DFT results

Calculations on MnCoNi4 (space group Pmm2) (at 10 GPa) with DFT (r2SCAN) yield a lowest zone-center optical phonon frequency (negative if imaginary) of 104.6 cm^-1.
With DFT (r2SCAN), we obtain for CuCd2(AsO4)2 (space group P-1) an E_f of -1.33 eV per atom.
Calculations on CaB2GeO6 (space group R-3) with DFT (PBEsol) (remark: doubtful) yield a hole conductivity effective mass (directional harmonic mean) of 2.979 m_e.
With DFT (r2SCAN), we obtain for Zr3Ge2 (space group P4/mbm) a closest Ge–Ge contact distance of 2.63 Å and a d_NN(Zr–Ge) of 2.77 Å.
Calculations on a crystalline Re gate electrode on Al2O3, with 7 interfacial O atoms per nm² with DFT (r2SCAN) (remark: a learned potential made the glass) yield a separated-electrode WF of 5.600 eV and an unrelaxed W_ad of 1.153 J/m^2.
Calculations on FrRb2Br3 (space group P-3m1) with hybrid DFT (HSE06) yield a calculated smallest valence-to-conduction band separation at the same k-point of 5.28 eV, a calculated band gap with SOC of 5.09 eV and a calculated lowest direct energy gap with spin–orbit effects of 5.09 eV.
With DFT (r2SCAN), we obtain for NaLi2PO4 (space group Pnma) (for T = 600 K) a 50% quantile of the κ_L-weighted phonon frequency distribution of 74 cm^-1 and a 90% quantile of the κ_L-weighted phonon frequency distribution of 270 cm^-1.
With DFT (r2SCAN), we obtain for SrPuV2O8 (space group I-4m2) an E_hull of 0.0 meV/atom, a cohesive energy (E_coh) of 6.11 eV per atom, a density of 5.44 g/cc and a formation energy with SOC of -3.030 eV per atom.
Calculations on TiRhSi (space group Pnma) with DFT (PBEsol) yield a calculated bandgap energy of 0.00 eV.
Calculations on Ho replacing Th in Rb2SrThS4 (space group P2/m) (in the growth regime where the defect forms most readily) with r2SCAN+rVV10 with HSE06 band edges yield an E_form (E_F at midgap) of 0.25 eV.
Calculations on Mn2CoPt8 (space group C2/m) with DFT (r2SCAN) yield a Co quadrupolar coupling constant C_Q (absolute value) of 43.1 MHz and a highest zero-field quadrupole resonance frequency of the Co nuclei of 9.15 MHz.
Calculations on SrCaGa2Si2 (space group P63/mmc) with DFT (r2SCAN) yield an ω_p (E ∥ a) of 3.1 eV and a plasma frequency ω_p along c of 3.1 eV.
With DFT (PBEsol), we obtain for Pb2Mg2SSe3 (space group P4mm) (+1.5% biaxial strain in the (110) plane) an average volume per atom of 24.7 Å³/atom.
With DFT (r2SCAN), we obtain for a substitutionally disordered alloy of Pd3Si0.25P0.75 (space group Pnma) an E_f of -0.54 eV per atom.
Calculations on ZrAu2 (space group P6/mmm) with DFT (r2SCAN) yield a product of resistivity and electron mean free path along the least favourable axis of 13.2 ×10⁻¹⁶ Ω m².
With DFT (r2SCAN), we obtain for HfZrGe2O8 (space group Cm) (at 10 GPa) a lowest zone-center optical phonon frequency (negative if imaginary) of 87.80 cm^-1, an average high-frequency dielectric constant of 3.870 and a long-wavelength refractive index n_∞ averaged over polarisation directions of 1.967.